r2SCAN+rVV10 gives Np2O2IBr [P4mm] a hole mass (in the ab plane) of 3.7 m_e.
r2SCAN+rVV10 gives C₁₆H₁₂FNO₅S [P1̄] a hole mass (at 17° from [1−11]) of 18 m_e and a hole mass (at 24° from [11−1]) of 43 m_e.
r2SCAN+rVV10 gives Ga4HCl6 [Pmn21] a hole mass (along c) of 1.7 m_e, a hole mass (along a) of 10 m_e and a hole mass (along b) of 20 m_e.
r2SCAN meta-GGA gives perite (PbBiO₂Cl) a hole mass (along b) of 1.8 m_e, a hole mass (along c) of 1.8 m_e and a hole mass (along a) of 2.4 m_e.
r2SCAN meta-GGA predicts that SrLaMnN₄ [P2₁/m] has a hole mass (along b) of 2.9 m_e, a hole mass (at 17° from the normal to the bc plane) of 3.8 m_e and a hole mass (at 17° from c) of 5.5 m_e.
r2SCAN meta-GGA gives IrSi₃P₃ [P1] a hole mass (at 24° from [110]) of 0.14 m_e, a hole mass (at 18° from c) of 0.47 m_e and a hole mass (at 20° from [1−10]) of 4.4 m_e.
r2SCAN meta-GGA gives K₂NaThF₈ [Pmmm] a hole mass (along c) of 6.5 m_e, a hole mass (along a) of 6.6 m_e and a hole mass (along b) of 30 m_e.
r2SCAN meta-GGA predicts that LaCO [C2/m] has a hole mass (at 26° from c) of 0.83 m_e, a hole mass (at 26° from the normal to the bc plane) of 5.2 m_e and a hole mass (along b) of 9.5 m_e.